Computed values

We ran MGGAC on Sn4GeS4Se6 (space group P3m1) and found that its computed band-gap energy is 0.72 eV.
When CoFeV4O12 (space group P1) is calculated with r2SCAN+U shifted to the HSE06 gap, the refractive index (589 nm, 30° from c) is 2.14, the index of refraction at 35° to the a-axis for a wavelength of 589 nm is 2.20 and the real part of the refractive index at 589 nm with the electric field 38° off the b axis is 2.33.
We ran DFT-HSE06 on CrFe3 (space group Cmmm) and found that its computed band-gap energy is 0.00 eV.
We ran DFT-PBEsol on InGaAl2P2SbAs (space group Cm) (-3% biaxial strain in the (010) plane, other dimensions held) and found that its E(ε) − E(0) is 23.27 meV/atom and its average of the two in-plane principal stresses (tension taken as positive) is -5.427 GPa.